DFT results

Crystal & Space group & System & Functional & Remark & Result \\
\hline
HgWO$_4$ (mercury(II) tungstate) & C2/c & - & r2SCAN & - & EFG tensor eigenvalue V$_{zz}$ for W -15.9 ×10²¹ V/m²; EFG asymmetry parameter η at the W site 0.82 \\
Sr2MgMoO6 & I4/m & O vacancy, site 8h at 0.22 0.29 0, in the growth that favours it most & r²SCAN with HSE06 band edges & further charges may be stable & energy of defect formation with the Fermi level at the gap centre -1.52 eV \\
C20H28Na2O26Zn & C2/m & - & r²SCAN+rVV10 & - & EFG tensor eigenvalue V$_{zz}$ for Na 0.99 ×10²¹ V/m²; EFG asymmetry parameter η at the Na site 0.29; magnitude of the Na quadrupole coupling constant 2.50 MHz; highest nuclear quadrupole resonance frequency of sodium 1.27 MHz; EFG tensor eigenvalue V$_{zz}$ for Zn -0.47 ×10²¹ V/m²; EFG asymmetry parameter η at the Zn site 0.19 \\
MgLa$_2$O$_4$ & P4$_2$/ncm & (100) surface plane & r2SCAN & - & surface energy γ 1.1 J m-2 \\
Al$_2$InAs$_3$ & Imm2 & pressurized to 4 GPa & r2SCAN & - & lowest zone-center optical phonon frequency (negative if imaginary) 67.17 cm⁻¹; average κ$_L$ at 300 K 26.39 W/m-K; mean phonon thermal conductivity κ$_{ph}$ at 300 K, excluding phonon-isotope scattering 26.44 W/m-K \\
La2Pd4Ga3Al & P-4m2 & - & r2SCAN & - & CIELAB lightness 81; a* coordinate in CIELAB color space -2; b* value 13; CIELAB chroma 13 \\
CdP2 & Pna21 & - & r2SCAN & - & rms displacement of P along one axis at 0 K 4.9 pm; rms displacement of P along one axis at 300 K 9.2 pm; rms displacement of Cd along one axis at 0 K 4.3 pm; rms displacement of Cd along one axis at 300 K 10.9 pm \\
GeNb$_2$O$_6$ & Cc & - & r2SCAN & - & 46 component of the elastic stiffness tensor in Voigt notation 9.8 GPa \\